First-principles data

Task: estimate the hybrid DFT (HSE06) result for InAlP2 in I-42d (biaxially strained by +3% in the (001) plane, cell otherwise fixed).
Answer: lowest optical phonon frequency at Γ (imaginary shown as negative) 90.80 cm^-1

Q: What does DFT (r2SCAN) give for HfZrFeIr in F-43m?
A: The total magnetic moment per atom is 0.27 μ_B/atom.

Task: estimate the PET-OMat-S (machine-learned potential) result for LaYCo in Immm ([100] axis strained by +1.6%, remaining dimensions unchanged).
Answer: total energy per atom referenced to zero strain 1.689 meV per atom and axial stress under uniaxial loading (tensile positive) 1.254 GPa

Task: estimate the r2SCAN+rVV10 result for V2Se3S in Pm.
Answer: ρ_calc 5.22 g/cm³

Q: What does DFT (r2SCAN) give for RuRhGaSi in F-43m?
A: The ε2 at 3 eV excluding the intraband (Drude) term is 15 and the ε2 at 5 eV excluding the intraband (Drude) term is 6.3.

Task: estimate the DFT (r2SCAN) result for Ag3MgF6 in P21/c (remark: the magnetic order is undecided).
Answer: largest atom-resolved magnetic moment 0.53 μ_B, Js 0.09 T and energy change from FM to the most stable non-FM ordering 0.0 meV per magnetic atom

Q: What does DFT (PBEsol) give for Y2GaAlN4 in C2/m (-0.5% uniaxial strain along [010]) (remark: doubtful)?
A: The electron effective mass is 0.36 m_0.

Task: estimate the DFT (r2SCAN) result for a (103)-oriented Zr3NbMo4N8 surface in Pm.
Answer: surface energy 1.98 J/m^2